When Ba2HgSbP (P21/m) is calculated with r2SCAN+rVV10, the computed smallest same-k valence-to-conduction gap with SOC is 0.47 eV.
When RuTiAs (Ima2, #46) is calculated with r²SCAN, the C44 is 84.7 GPa, the C55 is 63.7 GPa and the C66 is 84.0 GPa.
We ran r²SCAN on Al3Cu12Ge (P4/mmm, #123) and found that its volume-normalised absorption cross-section of a small spherical particle in water over 400–700 nm is 25 μm²/μm³ and its volume-normalised absorption cross-section of a small spherical particle in water over 700–1350 nm is 2.0 μm²/μm³.
We ran r2SCAN shifted to the HSE06 gap on Nb2PuCs3O8 (P-3m1, #164) and found that its index of refraction at 589 nm for light polarized perpendicular to the c-axis is 1.80 and its index of refraction for c-polarized light (589 nm) is 1.82.